Calculated properties

Compound  Space group  Method  ΔEf [eV per atom]
Zr2O  No. 149  r2SCAN  -1.96